- Au3Y2Ca (P4/mmm): PET-MAD-S 1.6 (machine-learned potential) unit-cell volume (Z = 1) 141.1 Å³, volume per atom 23.52 Å³
- LiBGeO4 (I-4): SevenNet-0+D3(BJ) (machine-learned potential) volume of the unit cell 140.8 Å³, number of formula units Z 2
- AlFeMnTi (F-43m): r²SCAN (remark: doubtful) unit cell volume (16 atoms) 220.5 Å³
- MoW2S2Se4 (P3m1): r²SCAN+D3(BJ) unit cell volume 181.7 Å³, number of atoms in the cell 9
- Pd2ZnAl (Fm-3m): r²SCAN volume of the unit cell (Z = 4) 224.8 Å³
- Ag2CuZr (I-4m2): EAM (force field) conventional cell volume 138.3 Å³, number of formula units Z 2
- In2MgGeN4 (I-42m): r²SCAN cell volume (Z = 2) 217.6 Å³, volume per atom 13.60 Å³
- SnGe5 (Cm): PET-MAD-S 1.6 (machine-learned potential) unit cell volume 600.2 Å³, number of atoms in the cell 24, volume per atom 25.01 Å³
- GaLiS2 (I-42d): DFT-LDA cell volume V 308.5 Å³, number of atoms in the cell 16
- SnGa3Co4 (P4/mmm): GGA-PBEsol cell volume V (Z = 1) 98.41 Å³
- Mo3TiN4 (P-6m2): GGA-PBE volume of the unit cell (Z = 1) 80.13 Å³
- AlBAs2 (P-6m2): rVV10 unit cell volume (4 atoms) 97.54 Å³
- CsK2TlCl4 (P2/m): r²SCAN unit cell volume 275.5 Å³, number of atoms in the cell 8
- RePdSe2Te2 (Pm): rev-vdW-DF2 unit cell volume (6 atoms) 136.1 Å³
- TiHf2C3 (P-3m1): r²SCAN volume of the conventional unit cell 70.38 Å³, number of atoms in the cell 6
- CoCrGe (Cmcm): GGA-PBEsol cell volume V (12 atoms) 141.8 Å³
- Li3SbO4 (C2/m): r²SCAN conventional cell volume 297.0 Å³, number of formula units Z 4
- SnZrO4 (Cmmm): GGA-PBEsol cell volume (Z = 2) 150.0 Å³
- ZnIr5Fe4 (P4/mmm): r²SCAN cell volume (Z = 1) 134.0 Å³
- In5Te (Cm): r²SCAN+rVV10 cell volume V 338.6 Å³, number of formula units Z 2
- Hf11CaRb2N16 (P-3m1): r²SCAN unit cell volume (30 atoms) 454.5 Å³, volume per atom 15.15 Å³
- CdF2 (P4_2/mnm): PBE+D4 volume of the conventional unit cell (Z = 2) 95.84 Å³, volume per atom 15.97 Å³
- FeOsCl8 (P2/c): r²SCAN+U+rVV10 volume of the unit cell (Z = 2) 481.6 Å³, volume per atom 24.08 Å³
- PbGaAg4Mn2 (R-3m): PET-OMat-S (machine-learned potential) unit-cell volume (hexagonal axes) 440.6 Å³, number of atoms in the cell 24